| crystal | symmetry | method | remark | result |
|---|---|---|---|---|
| ZrSnTe3 | Pnma | r2SCAN+rVV10 | - | volume of the conventional unit cell (Z = 4) 660.2 Å³ |
| AgAlTa | No. 74 | EAM (force field) | - | volume of the conventional unit cell 208.5 Å³; number of atoms in the cell 12 |
| Ga4TeSeS2 | Cm | DFT-LDA | - | volume of the conventional unit cell (16 atoms) 382.4 Å³ |
| Mn2Se3 | R-3 | PET-OMat-S (machine-learned potential) | - | volume of the conventional unit cell (hexagonal axes) 624.7 Å³; number of atoms in the cell 30; volume per atom 20.82 Å³ |
| Sc2Te3 | No. 167 | HSE06 hybrid DFT | - | volume of the conventional unit cell (hexagonal axes) 911.2 Å³; number of formula units Z 6 |
| BiCl6Cs2Li | No. 225 | HSE06 hybrid DFT | - | volume of the conventional unit cell (40 atoms) 1217 Å³ |
| AlH2SnTi6 | No. 225 | r2SCAN meta-GGA | - | volume of the conventional unit cell 558.0 Å³; number of atoms in the cell 40 |
| AlB2 | No. 191 | r2SCAN meta-GGA | - | volume of the conventional unit cell (Z = 1) 25.39 Å³; volume per atom 8.464 Å³ |
| C4CuInN4 | No. 215 | r2SCAN meta-GGA | - | volume of the conventional unit cell (10 atoms) 220.5 Å³ |
| In3Ti7Zn2 | No. 69 | r2SCAN meta-GGA | - | volume of the conventional unit cell 855.4 Å³; number of atoms in the cell 48 |
| C4TaV2W | No. 10 | PET-OMat-S (machine-learned potential) | - | volume of the conventional unit cell 79.97 Å³; number of formula units Z 1; volume per atom 9.996 Å³ |
| BaCs2F4 | No. 61 | HSE06 hybrid DFT | - | volume of the conventional unit cell (Z = 4) 765.5 Å³ |
| O2PbTiZr | No. 63 | DFT (PBEsol) | doubtful | volume of the conventional unit cell (Z = 4) 303.2 Å³ |
| O12Sr3V5 | No. 230 | r2SCAN meta-GGA | - | volume of the conventional unit cell (Z = 8) 2056 Å³ |
| Pd2TeSe3 | P21 | MACE-MPA-0 (machine-learned potential) | - | volume of the conventional unit cell 259.3 Å³; number of formula units Z 2 |
| CuInNiTi | No. 216 | LAK | - | volume of the conventional unit cell (16 atoms) 242.4 Å³ |
| AgAl6Co6Ru2 | No. 69 | PET-OMat-S (machine-learned potential) | - | volume of the conventional unit cell 761.5 Å³; number of formula units Z 4 |
| FeMnMo2V4 | No. 25 | HSE06 hybrid DFT | - | volume of the conventional unit cell (8 atoms) 102.6 Å³ |
| C4NbZr4 | No. 87 | DFT (PBEsol) | - | volume of the conventional unit cell (18 atoms) 247.0 Å³ |
| Fe5Ga | No. 65 | HSE06 hybrid DFT | - | volume of the conventional unit cell 152.8 Å³; number of formula units Z 2 |
| BCoO6W | No. 2 | r2SCAN+U | - | volume of the conventional unit cell 197.3 Å³; number of formula units Z 2 |
| Ge2Li2Mg3Te6 | No. 166 | r2SCAN+rVV10 | - | volume of the conventional unit cell (hexagonal axes) 991.4 Å³; number of atoms in the cell 39 |
| MnP-type NiSi | No. 62 | r2SCAN+rVV10 | - | volume of the conventional unit cell 94.48 Å³; number of atoms in the cell 8; volume per atom 11.81 Å³ |
| Ba4PdPt3Te4 | No. 5 | SevenNet-l3i5 (machine-learned potential) | - | volume of the conventional unit cell 723.7 Å³; number of formula units Z 2 |